First-principles data

Within HSE06 hybrid DFT, SrCdSiSe4 [Ama2] is found to have a total spin moment of 0.00 μB per formula unit.

CaLu2Se4 [Pnma] was studied in r2SCAN meta-GGA, where its total spin moment equals 0.00 μB/formula unit.